Computed values

According to r²SCAN with HSE06 band edges, a B vacancy defect (Vac_B) in dolomite-type BaTi(BO3)2 (space group R-3) (growth conditions giving the lowest defect formation energy) (remark: The perfect crystal gains by a distortion that a defect or a carrier set off in another calculation, so it is probably unstable at 0 K, and these numbers are for the undistorted form) has a formation energy with Fermi level at valence band top (charge +2) of 0.65 eV, a formation energy with Fermi level at valence band top (charge +1) of 1.80 eV, a formation energy with Fermi level at valence band top (charge 0) of 3.64 eV and a formation energy with Fermi level at valence band top (charge -3) of 9.63 eV.

According to r²SCAN with HSE06 band edges, Ge-site As (As_Ge) in orthorhombic CaMgGe (space group Pnma) (growth conditions giving the lowest defect formation energy) (remark: further charges may be stable) has a formation energy with Fermi level at valence band top (charge +1) of 0.15 eV and a formation energy with Fermi level at valence band top (charge 0) of 0.43 eV.

According to r²SCAN with HSE06 band edges, the Tb self-interstitial (Tb_i) in tetragonal TbSF (space group P4/nmm) (growth conditions giving the lowest defect formation energy) (remark: further charges may be stable) has a formation energy with Fermi level at valence band top (charge +3) of 0.04 eV, a formation energy with Fermi level at valence band top (charge +2) of 2.01 eV, a formation energy with Fermi level at valence band top (charge +1) of 4.09 eV and a formation energy with Fermi level at valence band top (charge 0) of 6.24 eV.

According to r²SCAN with HSE06 band edges, O-site C (C_O) in monoclinic Li3SbO4 (space group P2/c) (Wyckoff position 4g (0.28, 0.4, 0.51), chemical potential limit giving the lowest defect formation energy) (remark: further charges may be stable) has a formation energy with Fermi level at valence band top (charge -2) of 12.86 eV.

At the r²SCAN+rVV10 with HSE06 band edges level, Se-site N (N_Se) in monoclinic ordered SiSe0.5S1.5 (space group Cm) (growth conditions giving the lowest defect formation energy) shows a formation energy with Fermi level at valence band top (charge +1) of 3.90 eV, a formation energy with Fermi level at valence band top (charge 0) of 3.05 eV and a formation energy with Fermi level at valence band top (charge -1) of 4.10 eV.

According to r²SCAN+rVV10 with HSE06 band edges, H in an interstitial position (H_i) in orthorhombic ordered In0.2Al0.8Sb (space group Imm2) (growth conditions giving the lowest defect formation energy) has a formation energy with Fermi level at valence band top (charge +1) of 1.46 eV and a formation energy with Fermi level at valence band top (charge -1) of 2.34 eV.

At the r²SCAN with HSE06 band edges level, a Bi vacancy defect (Vac_Bi) in monoclinic Bi4Ti3O12 (space group Pc) (lattice site 2a (0.45 0.25 0.74), growth environment most favourable for its incorporation) shows a formation energy with Fermi level at valence band top (charge +3) of 2.39 eV and a formation energy with Fermi level at valence band top (charge -3) of 6.43 eV.

According to r²SCAN with HSE06 band edges, a F antisite on the N site (F_N) in monoclinic Y(CN2)F (space group P2_1/m) (Wyckoff 2e, x = 0.14, y = 0.25, z = 0.88, equilibrated with the competing phases the compound would decompose into) (remark: further charges may be stable) has a formation energy with Fermi level at valence band top (charge +2) of 0.27 eV, a formation energy with Fermi level at valence band top (charge +1) of 2.02 eV and a formation energy with Fermi level at valence band top (charge 0) of 1.92 eV.

According to r²SCAN with HSE06 band edges, Fe on Sn's site in BaCu2SnS4 (space group P3121) (in the growth that favours it most) (remark: further charges may be stable) has a formation energy with Fermi level at valence band top (charge -1) of 1.08 eV, a formation energy with Fermi level at valence band top (charge -2) of 2.98 eV, a formation energy with Fermi level at valence band top (charge -3) of 4.57 eV and a formation energy with Fermi level at valence band top (charge -4) of 6.88 eV.

According to r²SCAN+rVV10 with HSE06 band edges, Se vacancy in Ag2SnTeSe2 (space group Cmc21) (in the growth that favours it most) (remark: further charges may be stable) has a formation energy with Fermi level at valence band top (charge 0) of 0.89 eV.

At the r²SCAN with HSE06 band edges level, O-site N (N_O) in monoclinic InTaO4 (Wyckoff position 4g (0.29, 0.4, 0.06), chemical potential limit giving the lowest defect formation energy) shows a formation energy with Fermi level at valence band top (charge +2) of -0.63 eV, a formation energy with Fermi level at valence band top (charge 0) of 2.62 eV and a formation energy with Fermi level at valence band top (charge -1) of 4.87 eV.

According to r²SCAN with HSE06 band edges, the As self-interstitial (As_i) in tetragonal MgCuAs (space group P4/nmm) (growth conditions giving the lowest defect formation energy) (remark: further charges may be stable) has a formation energy with Fermi level at valence band top (charge 0) of 3.23 eV and a formation energy with Fermi level at valence band top (charge -1) of 3.23 eV.

At the r²SCAN with HSE06 band edges level, a Rb antisite on the Na site (Rb_Na) in trigonal ordered Rb0.5Na0.5ZnP (space group P-3m1) (growth conditions giving the lowest defect formation energy) shows a formation energy with Fermi level at valence band top (charge 0) of 0.80 eV.

At the r²SCAN with HSE06 band edges level, a W antisite on the Zn site (W_Zn) in cation-ordered wurtzite Zn3WN4 (Wyckoff position 4b (0.25, 0.33, 0.5), chemical potentials fixed by the host's decomposition products) shows a formation energy with Fermi level at valence band top (charge -2) of 9.70 eV, a formation energy with Fermi level at valence band top (charge -3) of 13.77 eV and a formation energy with Fermi level at valence band top (charge -4) of 18.06 eV.

According to r²SCAN+rVV10 with HSE06 band edges, Sb-site Te (Te_Sb) in monoclinic Ca2Sb2S5 (space group P2_1/c) (4e site at (0.38, 0.66, 0.95), most favorable growth conditions for the defect) (remark: further charges may be stable) has a formation energy with Fermi level at valence band top (charge +1) of -0.34 eV, a formation energy with Fermi level at valence band top (charge 0) of 0.91 eV, a formation energy with Fermi level at valence band top (charge -1) of 2.03 eV, a formation energy with Fermi level at valence band top (charge -2) of 3.72 eV and a formation energy with Fermi level at valence band top (charge -3) of 5.11 eV.

At the r²SCAN with HSE06 band edges level, Cu in an interstitial position (Cu_i) in hexagonal-diamond Ge (space group P6_3/mmc) (growth conditions giving the lowest defect formation energy) shows a formation energy with Fermi level at valence band top (charge +1) of 1.71 eV, a formation energy with Fermi level at valence band top (charge 0) of 2.09 eV and a formation energy with Fermi level at valence band top (charge -1) of 2.96 eV.

According to r²SCAN with HSE06 band edges, Se-site Sb (Sb_Se) in tetragonal Cu3PSe4 (space group I-42m) (growth conditions giving the lowest defect formation energy) (remark: further charges may be stable) has a formation energy with Fermi level at valence band top (charge +1) of 1.88 eV, a formation energy with Fermi level at valence band top (charge 0) of 1.36 eV and a formation energy with Fermi level at valence band top (charge -1) of 2.57 eV.

According to r²SCAN+rVV10 with HSE06 band edges, H in an interstitial position (H_i) in rhombohedral KTbS2 (space group R-3m) (growth conditions giving the lowest defect formation energy) has a formation energy with Fermi level at valence band top (charge +1) of 0.08 eV and a formation energy with Fermi level at valence band top (charge -1) of 4.14 eV.

At the r²SCAN with HSE06 band edges level, a Ni vacancy defect (Vac_Ni) in orthorhombic AgNiSbS3 (space group P2_12_12_1) (growth conditions giving the lowest defect formation energy) (remark: further charges may be stable) shows a formation energy with Fermi level at valence band top (charge +2) of 1.27 eV, a formation energy with Fermi level at valence band top (charge 0) of 1.38 eV and a formation energy with Fermi level at valence band top (charge -2) of 2.99 eV.

At the r²SCAN with HSE06 band edges level, K on Cd's site in K3Cd2SbO6 (space group C2/m) (in the growth that favours it most) (remark: further charges may be stable) shows a formation energy with Fermi level at valence band top (charge -1) of 2.63 eV.

At the r²SCAN with HSE06 band edges level, Se vacancy in Cu6Zn3Sn3Se4S8 (space group Cm) (site 2a at 0.55 0 0.08, in the growth that favours it most) (remark: further charges may be stable) shows a formation energy with Fermi level at valence band top (charge 0) of 1.10 eV.

According to r²SCAN with HSE06 band edges, a Li antisite on the Ti site (Li_Ti) in triclinic Cs3LiTi7O16 (space group P1) (lattice site 1a (0.2 0.1 0.62), growth environment most favourable for its incorporation) has a formation energy with Fermi level at valence band top (charge 0) of 4.17 eV and a formation energy with Fermi level at valence band top (charge -3) of 8.17 eV.

At the r²SCAN+rVV10 with HSE06 band edges level, interstitial S in GeS (space group P21/m) (in the growth that favours it most) (remark: The perfect crystal gains by a distortion that a defect or a carrier set off in another calculation, so it is probably unstable at 0 K, and these numbers are for the undistorted form) shows a formation energy with Fermi level at valence band top (charge +2) of 2.34 eV, a formation energy with Fermi level at valence band top (charge +1) of 1.98 eV, a formation energy with Fermi level at valence band top (charge 0) of 1.62 eV and a formation energy with Fermi level at valence band top (charge -1) of 2.64 eV.

According to r²SCAN with HSE06 band edges, the Se self-interstitial (Se_i) in orthorhombic Cu3PSe2S2 (space group Pmn2_1) (growth conditions giving the lowest defect formation energy) (remark: further charges may be stable) has a formation energy with Fermi level at valence band top (charge -2) of 5.71 eV.

According to r²SCAN+rVV10 with HSE06 band edges, Si-site P (P_Si) in monoclinic Cu2SiTe3 (space group Cc) (growth conditions giving the lowest defect formation energy) has a formation energy with Fermi level at valence band top (charge +1) of 2.05 eV and a formation energy with Fermi level at valence band top (charge -1) of 1.88 eV.

According to r²SCAN with HSE06 band edges, B on O's site in cubic Sc2O3 (space group Ia-3) (in the growth that favours it most) has a formation energy with Fermi level at valence band top (charge +3) of -7.43 eV, a formation energy with Fermi level at valence band top (charge +2) of -3.73 eV, a formation energy with Fermi level at valence band top (charge 0) of 4.39 eV, a formation energy with Fermi level at valence band top (charge -1) of 8.56 eV, a formation energy with Fermi level at valence band top (charge -2) of 13.93 eV and a formation energy with Fermi level at valence band top (charge -3) of 18.78 eV.

According to r²SCAN with HSE06 band edges, an Ag vacancy defect (Vac_Ag) in orthorhombic AgCd2GaS4 (space group Pmn2_1) (growth conditions giving the lowest defect formation energy) (remark: further charges may be stable) has a formation energy with Fermi level at valence band top (charge +1) of 1.33 eV, a formation energy with Fermi level at valence band top (charge 0) of 1.28 eV and a formation energy with Fermi level at valence band top (charge -1) of 1.59 eV.

At the r²SCAN with HSE06 band edges level, Li on Zn's site in CuZn2AlSe4 (space group I-42m) (in the growth that favours it most) shows a formation energy with Fermi level at valence band top (charge 0) of 1.01 eV and a formation energy with Fermi level at valence band top (charge -1) of 1.12 eV.

According to r²SCAN with HSE06 band edges, the Sc self-interstitial (Sc_i) in rhombohedral ScInO3 (space group R-3) (growth conditions giving the lowest defect formation energy) (remark: further charges may be stable) has a formation energy with Fermi level at valence band top (charge +3) of -5.73 eV and a formation energy with Fermi level at valence band top (charge +2) of -1.86 eV.

At the r²SCAN with HSE06 band edges level, an O vacancy defect (Vac_O) in rhombohedral ordered LiTa0.75Nb0.25O3 (space group R3) (9b site (0.05, 0.34, 0.61), under growth conditions most favorable to the defect) (remark: further charges may be stable) shows a formation energy with Fermi level at valence band top (charge +2) of -5.43 eV, a formation energy with Fermi level at valence band top (charge +1) of -1.38 eV and a formation energy with Fermi level at valence band top (charge 0) of 3.04 eV.

At the r²SCAN+rVV10 with HSE06 band edges level, a Cu vacancy defect (Vac_Cu) in monoclinic ordered CuIn0.5Ga0.5TeSe (space group C2) (2b site (0, 0.27, 0.5), under growth conditions most favorable to the defect) shows a formation energy with Fermi level at valence band top (charge 0) of 0.34 eV and a formation energy with Fermi level at valence band top (charge -1) of 0.37 eV.

At the r²SCAN with HSE06 band edges level, Cl on O's site in ZrTiO4 (space group P2/c) (site 4g at 0.24 0.08 0.59, in the growth that favours it most) (remark: further charges may be stable) shows a formation energy with Fermi level at valence band top (charge +1) of -1.31 eV and a formation energy with Fermi level at valence band top (charge 0) of 2.77 eV.